Computed values

compound  symmetry  case  functional  remark  result
RhNi₂Zr₂  P4/mbm, tetragonal  -  DFT (r2SCAN)  -  width of the photon-energy range with hyperbolic dispersion 0.00 eV; average interband ε₂ between 800 and 2500 nm 38
Ca2Pt3CuSi4  P-4m2  -  DFT (r2SCAN)  -  intrinsic resistivity at 300 K 28.0 μΩ cm
Rb2LiDyBr6  Fm-3m  -  r2SCAN+rVV10  -  conduction-band density-of-states effective mass 3.5 m_0; electron effective density of states (Nc) at 300 K 1.6e+20 cm^-3; energy difference between the first and second conduction bands 0.00 eV; m_h* 1.5 m_0; hole density-of-states effective mass 6.3 m_0; effective density of states for holes at T = 300 K 4e+20 cm^-3
AuF₂  Immm, orthorhombic  -  r2SCAN+rVV10  -  Au rms displacement from equilibrium along a, ⟨u_a²⟩^(1/2), at 298 K 0.077 Å; root mean square displacement (RMSD) of Au along the crystallographic b axis at 298 K 0.138 Å; root-mean-square displacement of gold along the c axis at 298 K 0.132 Å; F rms displacement from equilibrium along a, ⟨u_a²⟩^(1/2), at 298 K 0.104 Å; root mean square displacement (RMSD) of F along the crystallographic b axis at 298 K 0.170 Å; root-mean-square displacement of fluorine along the c axis at 298 K 0.136 Å
GaZn₂O₂N  Cmc2₁, orthorhombic  substitutional carbon on the oxygen site (C_O)  DD-RSH-CAM  further charges may be stable  E(+4/+2) - E_VBM 1.45 eV; E_CBM - E(+4/+2) 2.08 eV; E(+2/0) - E_VBM 2.26 eV; E_CBM - E(+2/0) 1.28 eV; E(0/−1) - E_VBM 2.63 eV; E_CBM - E(0/−1) 0.90 eV
MgCd2S3  Immm  -  hybrid DFT (HSE06)  -  calculated band gap 1.67 eV
Y₄AsS₂  C2/m, monoclinic  -  DFT (r2SCAN)  -  resistivity–mean free path product along the worst axis 40.3 ×10⁻¹⁶ Ω m²
AgZnNiF6  C2/c  (010) surface, ending in Zn over 2 F and NiF2  r2SCAN+U  -  m_loc of the uppermost Ni sites 1.72 Bohr magnetons; m_loc of the uppermost Ag sites 0.53 Bohr magnetons
Cd₄Te₃S  Pmm2, orthorhombic  substitutional fluorine on the sulfur site (F_S), at the chemical potential limit most favorable to the defect  r2SCAN+rVV10 with HSE06 band edges  -  defect formation energy with E_F halfway between the VBM and CBM 0.98 eV
AuFrI₂Cl  I4/mmm, tetragonal  -  r2SCAN+rVV10  -  number of electrons in occupied 5d states per Au atom 9.4; DOS-weighted average of E − E_VBM over occupied Au 5d states -3.55 eV; number of electrons in occupied 5p states per I atom 5.3; DOS-weighted average of E − E_VBM over occupied I 5p states -1.87 eV; number of electrons in occupied 3p states per Cl atom 5.5; DOS-weighted average of E − E_VBM over occupied Cl 3p states -2.54 eV
KPuO₅As  C2/c, monoclinic  -  r2SCAN+U  -  V_zz(K) -2.69 ×10²¹ V/m²; EFG asymmetry (K) 0.74; absolute value of the nuclear quadrupole coupling constant of potassium 3.93 MHz; highest K NQR frequency 2.14 MHz; V_zz(As) -1.08 ×10²¹ V/m²; EFG asymmetry (As) 0.53
Cs3ScU2Se6  C2/m  -  r2SCAN+rVV10  -  V/N 32.2 Å3/atom
chalcopyrite CuBSe₂  -  under biaxial strain of -1.5% in the (100) plane  hybrid DFT (HSE06)  -  frequency of the lowest Γ-point optical mode (negative values denote imaginary frequencies) 71.08 cm^-1
PbB₂GeO₆  R3̄, rhombohedral  -  vdW-DF2  -  frequency of the lowest Γ-point optical mode (negative values denote imaginary frequencies) 93.17 cm^-1
NbWS2Te2  P3m1  -  hybrid DFT (HSE06)  -  density of states within about 0.2 eV of the Fermi energy 0.489 states/eV per atom
Y2Fe2Al  P4/mbm  -  DFT (r2SCAN)  -  R at λ = 450 nm 55 %; R at λ = 550 nm 55 %; R at λ = 633 nm 54 %; R at λ = 650 nm 54 %
AuPd₂Mg₂Sc₅  P4/mbm, tetragonal  -  DFT (r2SCAN)  -  width of the photon-energy range with hyperbolic dispersion 0.00 eV; average interband ε₂ between 800 and 2500 nm 40
InAl3P4  Pmn21  (120) surface  DFT (r2SCAN)  -  specific surface energy 0.85 J m-2
PtLa₄O₇  C2/m, monoclinic  -  DFT (r2SCAN)  -  calculated lowest direct bandgap 1.39 eV; calculated E_gap with SO coupling 0.66 eV
Ga₄AgAu₃Y₂  P4̄m2, tetragonal  -  DFT (r2SCAN)  -  density of states within about 0.4 eV of the Fermi energy 0.429 states/eV per atom
La₂AsTe  Pmmn, orthorhombic  -  DFT (PBEsol)  -  V/N 30.6 Å3/atom
Ga₃Cu₄PdY₂  P4̄m2, tetragonal  -  DFT (r2SCAN)  -  nearest-neighbour Cu–Ga distance 2.37 Å; nearest-neighbour Pd–Cu distance 2.51 Å; nearest-neighbour Y–Cu distance 3.07 Å
Ti6MnCo5  Immm  -  r2SCAN with spin–orbit coupling  -  MAE per unit volume 0.0040 MJ/m³; magnetocrystalline energy 0.0007 meV per magnetic atom; spin contribution to the magnetization 0.28 T
TaLiFr₂S₄  Fddd, orthorhombic  -  r2SCAN+rVV10  -  enthalpy of formation -1.46 eV/atom
Ca₄N₂S  Cmcm, orthorhombic  p-type conduction  r2SCAN with spin–orbit coupling  -  thermopower at 300 K for a doping level of 1e+18 cm⁻³ 593 uV/K; thermopower at 300 K for a doping level of 1e+19 cm⁻³ 396 uV/K; thermopower at 300 K for a doping level of 1e+20 cm⁻³ 207 uV/K; thermopower at 300 K for a doping level of 1e+21 cm⁻³ 65 uV/K
Bi2MnSe4  C2/m  -  r2SCAN+rVV10  -  energy above the convex hull 1 meV atom⁻¹; cohesive energy 3.34 eV/atom; mass density 7.09 g/cm3; formation energy per atom including spin-orbit coupling -0.505 eV/atom
Ba₆Te₃SeS₂  C2/m, monoclinic  T = 300 K  r2SCAN+rVV10  -  cutoff frequency for 50% of the phonon heat transport 38 cm^-1; cutoff frequency for 90% of the phonon heat transport 81 cm^-1
ScTeO₃F  Pnna, orthorhombic  substitutional vanadium on the scandium site, Wyckoff 4d, x = 0.07, y = 0.25, z = 0.25, most favourable chemical potentials for this defect  r2SCAN with HSE06 band edges  -  defect formation energy of the 0 charge state for E_F at the valence band edge 0.94 eV; defect formation energy of the -1 charge state for E_F at the valence band edge 4.26 eV
K2Ag4S3  C2/m  interstitial K, in the growth that favours it most  r2SCAN with HSE06 band edges  -  defect formation energy of the +1 charge state for E_F at the valence band edge 1.08 eV; defect formation energy of the 0 charge state for E_F at the valence band edge 1.94 eV
VMgCs₂F₆  Fm3̄m, cubic  -  r2SCAN with spin–orbit coupling  -  spin contribution to the magnetization 0.23 T
alumotantite (TaAlO₄)  -  -  DFT (r2SCAN)  -  bulk modulus B 262 GPa
MgTe2  Pnnm  -  PBEsol on HSE06 bands with spin–orbit coupling  -  μ_n (directional avg., T = 300 K) 74.86 cm² V⁻¹ s⁻¹; one-third of the trace of the hole mobility tensor at 300 K 75.84 cm² V⁻¹ s⁻¹